First-principles data

orthorhombic SnGa$_2$GeS$_6$ (Fdd2, No. 43) by PBEsol → cell volume V 3757 Å³, number of formula units Z 16, volume per atom 23.48 Å³
monoclinic AlPbBrCl$_4$ (C2/m, No. 12) by r2SCAN+rVV10 → cell volume V (28 atoms) 930.4 Å³
tetragonal Sc$_2$SbO$_2$ (I4/mmm, No. 139) by PBEsol → cell volume V 161.3 Å³, number of formula units Z 2
hexagonal Ga$_2$InAu$_2$ (P6$_3$/mmc, No. 194) by rev-vdW-DF2 → cell volume V (10 atoms) 207.2 Å³